Simulation summary

Eu2GeO5 in C2/c by r²SCAN => net magnetic moment 0.00 μB per formula unit
GaMo3N5 in Pna21 by r²SCAN => total magnetic moment 0.00 μB/formula unit
Th$_{2}$Ir$_{3}$Si$_{5}$ in Ibam by r²SCAN => net moment per formula unit 0.00 μB
LaHfSbO$_{5}$ in P2 by r2SCAN+rVV10 => total magnetic moment 0.00 μB per formula unit